DFT results

r²SCAN run on MgYAu4Zn2 (R-3m, no. 166) finished: unit cell volume (hexagonal axes) = 439.8 Å³, number of atoms in the cell = 24
r²SCAN+rVV10 run on CaSn2F6 (Cmc21, no. 36) finished: unit-cell volume = 560.2 Å³, number of atoms in the cell = 36
PET-OMat-S (machine-learned potential) run on CrTiWN3 (P3m1) finished: volume of the unit cell = 57.14 Å³, number of atoms in the cell = 6
PET-OMAD-S (machine-learned potential) run on Ti2MoWAg6Al6 (Fmmm, no. 69) finished: cell volume V = 1020 Å³, number of formula units Z = 4
r²SCAN run on Pt5Cu (P-62m, no. 189) finished: unit cell volume = 89.11 Å³, number of formula units Z = 1
r²SCAN+rVV10 run on InAlSi2Se6 (P4/mbm, no. 127) finished: cell volume = 1151 Å³, number of atoms in the cell = 40, volume per atom = 28.77 Å³
OFR2 run on CaTi2In4 (I4/mmm) finished: unit-cell volume (Z = 2) = 303.4 Å³, volume per atom = 21.67 Å³
PET-OMAD-S (machine-learned potential) run on YAl2N3 (Immm, no. 71) finished: conventional cell volume = 126.0 Å³, number of formula units Z = 2
PBEsol run on NdFeO3 perovskite finished: conventional cell volume (Z = 4) = 232.4 Å³
PET-MAD-S 1.6 (machine-learned potential) run on K2BaMgP2 (P-4m2, no. 115) finished: unit cell volume = 196.4 Å³, number of formula units Z = 1
PBE+D3(BJ) run on Hf2SSe2Te (Cm, no. 8) finished: unit cell volume = 300.9 Å³, number of formula units Z = 2
PBEsol run on Ti2TaSi4Ge2 (C2, no. 5) finished: unit cell volume = 260.7 Å³, number of formula units Z = 2
r²SCAN+rVV10 run on MnGa2 (P4/mmm, no. 123) finished: volume of the unit cell (Z = 1) = 48.30 Å³
PET-OMat-S (machine-learned potential) run on U2CoPtPb (Pmc21) finished: unit cell volume = 208.1 Å³, number of formula units Z = 2, volume per atom = 20.81 Å³
r²SCAN run on AlNbO3 (P-6m2) finished: unit cell volume (5 atoms) = 50.75 Å³, volume per atom = 10.15 Å³
rigid-ion Morse (force field) run on Sr6SnO8 (Fm-3m, no. 225) finished: conventional cell volume (60 atoms) = 1053 Å³
EAM (force field) run on Pt5Ag4 (I4/mmm, no. 139) finished: volume of the conventional unit cell (18 atoms) = 275.0 Å³
r²SCAN+rVV10 run on ZnSn2Sb2 (P222) finished: unit cell volume (Z = 16) = 2545 Å³
PBEsol run on V2CrH6 (Immm) finished: unit-cell volume (Z = 2) = 106.4 Å³, volume per atom = 5.910 Å³
r²SCAN run on Ca2NiH5 (Pmn21, no. 31) finished: volume of the conventional unit cell = 173.1 Å³, number of formula units Z = 2
PBEsol run on MgCd3Se3Te (Pmm2, no. 25) finished: volume of the conventional unit cell (8 atoms) = 185.4 Å³
rev-vdW-DF2 run on SrTiO3 (P4mm, no. 99) finished: unit cell volume (5 atoms) = 60.63 Å³
PBEsol run on TaRu2Ti (Fm-3m) finished: unit cell volume = 237.2 Å³, number of atoms in the cell = 16, volume per atom = 14.82 Å³
PET-OMat-S (machine-learned potential) run on rock salt NdS finished: unit cell volume (Z = 4) = 190.3 Å³
rev-vdW-DF2 run on Y2CuAl3 (Cm, no. 8) finished: cell volume V (12 atoms) = 243.5 Å³
SevenNet-0 (machine-learned potential) run on HfZrO4 (P4/nbm, no. 125) finished: unit cell volume = 135.4 Å³, number of atoms in the cell = 12
PET-OMat-S (machine-learned potential) run on HfNb3N4 (Cm, no. 8) finished: unit cell volume (Z = 2) = 177.6 Å³
r²SCAN run on KAgO2 (Cmcm, no. 63) finished: cell volume = 298.3 Å³, number of atoms in the cell = 16, volume per atom = 18.65 Å³
PBEsol run on RbVBr3 (P63/mmc) finished: unit-cell volume (10 atoms) = 294.4 Å³
r²SCAN run on NaN (Pnma, no. 62) finished: volume of the unit cell = 219.4 Å³, number of formula units Z = 8, volume per atom = 13.71 Å³
r²SCAN run on NaInTe2 (I4/mcm) finished: unit cell volume = 509.3 Å³, number of formula units Z = 4, volume per atom = 31.83 Å³
r²SCAN0 run on LiRaF3 (P63/mmc) finished: volume of the conventional unit cell = 133.6 Å³, number of formula units Z = 2, volume per atom = 13.36 Å³